DFT results

[r2SCAN] HoPtAl [Pnma, orthorhombic]: plasma energy = 3.7 eV, root mean square Fermi speed = 0.48 ×10⁶ m/s, states of both spins at Fermi level = 0.42 per eV per atom, electron phonon coupling lambda = 0.37, transport electron phonon coupling = 0.36, phonon energy below which half of the transport coupling lies = 11 meV
[r2SCAN+rVV10] MgSnP [C2/m]: field gradient Vzz (Mg) = 2.18 ×10²¹ V/m², field gradient's asymmetry (Mg) = 0.01, quadrupole coupling size (Mg) = 10.5 MHz, highest NQR line (Mg) = 3.14 MHz, field gradient Vzz (Sn) = 7.80 ×10²¹ V/m², field gradient's asymmetry (Sn) = 0.13
[r2SCAN] Y3Sc [Imm2]: log moment slope with log volume = 0.56, hydrostatic bulk modulus = 42.9 GPa
[r2SCAN] Sr2HfS4 [Pbam, orthorhombic], under uniaxial strain of +0.5% in the [010] direction: volume = 25.0 Å³ per atom